Computed values

Q: What does MS-PBEl give for Pd3Pt3NiSn [Amm2]?
A: The density of states within about 0.2 eV of the Fermi level is 1.233 states/eV per atom.

Task: estimate the HLE17 result for a neutral Nb vacancy (next to 2 As and 4 P) in Nb4AsP3 [Pc] (32-atom cell) (remark: doubtful).
Answer: computed gap between filled and empty levels 0.000 eV

Task: estimate the r²SCAN on a learned potential's paths result for O interstitial migration in cubic perovskite BaNbO₃ (path: the easiest).
Answer: migration barrier 0.60 eV

Task: estimate the HSE06 hybrid DFT result for a nearest-neighbor F_O–Si_Sc pair in cubic Sc₂O₃ [Ia3̄].
Answer: binding energy (positive if they attract) (F_O(+1) + Si_Sc(+1) → F_O–Si_Sc(+2)) 0.20 eV, binding energy (positive if they attract) (F_O(+1) + Si_Sc(-1) → F_O–Si_Sc(0)) 0.97 eV and binding energy (positive if they attract) (F_O(-1) + Si_Sc(-1) → F_O–Si_Sc(-2)) 1.06 eV